Calculated properties

MnRh3GaSi (P3m1) was studied in DFT-r2SCAN, where its heat of formation equals -0.72 eV per atom.